Simulation summary

DFT (r2SCAN) predicts that orthorhombic SrMgGe3 in Cmcm has a main component Vzz of the EFG tensor at Sr of -3.34 ×10²¹ V/m², a ηQ(Sr) of 0.06, an unsigned quadrupole coupling constant (QCC) of Sr of 24.7 MHz, a highest pure quadrupole resonance frequency of strontium of 4.11 MHz, a main component Vzz of the EFG tensor at Mg of -0.51 ×10²¹ V/m² and a ηQ(Mg) of 0.86.
DFT (r2SCAN) gives tetragonal FePd5P in P4/mmm a main component Vzz of the EFG tensor at Fe of 5.09 ×10²¹ V/m², a ηQ(Fe) of 0.00, a main component Vzz of the EFG tensor at P of 0.50 ×10²¹ V/m² and a ηQ(P) of 0.00.
DFT (r2SCAN) gives cubic Mg3CdS4 in P-43m a main component Vzz of the EFG tensor at Mg of -0.28 ×10²¹ V/m², a ηQ(Mg) of 0.00, an unsigned quadrupole coupling constant (QCC) of Mg of 1.32 MHz, a highest pure quadrupole resonance frequency of magnesium of 0.397 MHz, a main component Vzz of the EFG tensor at Cd of 0.00 ×10²¹ V/m² and a main component Vzz of the EFG tensor at S of 3.11 ×10²¹ V/m².
r2SCAN+rVV10 gives trigonal Y2TeS2 in P-3m1 a main component Vzz of the EFG tensor at Y of 2.71 ×10²¹ V/m², a ηQ(Y) of 0.00, a main component Vzz of the EFG tensor at Te of -1.62 ×10²¹ V/m², a ηQ(Te) of 0.00, a main component Vzz of the EFG tensor at S of -1.02 ×10²¹ V/m² and a ηQ(S) of 0.00.
r2SCAN+U gives K3Ag2NpCl9 in P-3m1 a main component Vzz of the EFG tensor at Ag of 0.95 ×10²¹ V/m² and a ηQ(Ag) of 0.06.
r2SCAN+U predicts that orthorhombic SrDy2CuO5 in Pnma has a main component Vzz of the EFG tensor at Sr of 7.67 ×10²¹ V/m², a ηQ(Sr) of 0.61, an unsigned quadrupole coupling constant (QCC) of Sr of 56.5 MHz, a highest pure quadrupole resonance frequency of strontium of 9.13 MHz, a main component Vzz of the EFG tensor at Cu of -13.6 ×10²¹ V/m² and a ηQ(Cu) of 0.02.
DFT (r2SCAN) predicts that tetragonal CeMgPa2O8 in I-4m2 has a main component Vzz of the EFG tensor at Ce of 0.70 ×10²¹ V/m², a ηQ(Ce) of 0.00, a main component Vzz of the EFG tensor at Mg of 0.044 ×10²¹ V/m², a ηQ(Mg) of 0.00, an unsigned quadrupole coupling constant (QCC) of Mg of 0.212 MHz and a highest pure quadrupole resonance frequency of magnesium of 0.064 MHz.
r2SCAN+rVV10 predicts that La3YTe6 in P21/c has a main component Vzz of the EFG tensor at Y of -2.79 ×10²¹ V/m² and a ηQ(Y) of 0.51.
DFT (r2SCAN) gives TiVC in I-42d a main component Vzz of the EFG tensor at Ti of 7.22 ×10²¹ V/m², a ηQ(Ti) of 0.86, an unsigned quadrupole coupling constant (QCC) of Ti of 43.1 MHz, a highest pure quadrupole resonance frequency of titanium of 8.51 MHz, a main component Vzz of the EFG tensor at V of 8.33 ×10²¹ V/m² and a ηQ(V) of 0.78.
r2SCAN+rVV10 gives orthorhombic YbYSe3 in Cmcm a main component Vzz of the EFG tensor at Y of -5.40 ×10²¹ V/m² and a ηQ(Y) of 0.98.
DFT (r2SCAN) predicts that monoclinic Na2Rh2GeS6 in C2/m has a main component Vzz of the EFG tensor at Ge of 4.64 ×10²¹ V/m², a ηQ(Ge) of 0.68, an unsigned quadrupole coupling constant (QCC) of Ge of 22.0 MHz and a highest pure quadrupole resonance frequency of germanium of 3.52 MHz.
DFT (r2SCAN) predicts that tetragonal Y5MgAl4 in P4/mmm has a main component Vzz of the EFG tensor at Mg of 0.90 ×10²¹ V/m², a ηQ(Mg) of 0.00, an unsigned quadrupole coupling constant (QCC) of Mg of 4.33 MHz and a highest pure quadrupole resonance frequency of magnesium of 1.30 MHz.
DFT (r2SCAN) gives monoclinic Ba3RhAg in P2_1/m a main component Vzz of the EFG tensor at Rh of 3.23 ×10²¹ V/m², a ηQ(Rh) of 0.58, a main component Vzz of the EFG tensor at Ag of 2.71 ×10²¹ V/m² and a ηQ(Ag) of 0.81.
DFT (r2SCAN) gives orthorhombic SrCaRhP in Amm2 a main component Vzz of the EFG tensor at Sr of 2.73 ×10²¹ V/m², a ηQ(Sr) of 0.12, an unsigned quadrupole coupling constant (QCC) of Sr of 20.1 MHz, a highest pure quadrupole resonance frequency of strontium of 3.35 MHz, a main component Vzz of the EFG tensor at Ca of -1.65 ×10²¹ V/m² and a ηQ(Ca) of 0.46.
r2SCAN+U predicts that monoclinic RbFeRu2O8 in C2/m has a main component Vzz of the EFG tensor at Rb of -6.04 ×10²¹ V/m², a ηQ(Rb) of 0.11, an unsigned quadrupole coupling constant (QCC) of Rb of 19.5 MHz, a highest pure quadrupole resonance frequency of rubidium of 9.78 MHz, a main component Vzz of the EFG tensor at Fe of -2.53 ×10²¹ V/m² and a ηQ(Fe) of 1.
DFT (r2SCAN) gives hexagonal CaIr2 in P6_3/mmc a main component Vzz of the EFG tensor at Ca of 0.10 ×10²¹ V/m², a ηQ(Ca) of 0.00, an unsigned quadrupole coupling constant (QCC) of Ca of 0.102 MHz and a highest pure quadrupole resonance frequency of calcium of 0.022 MHz.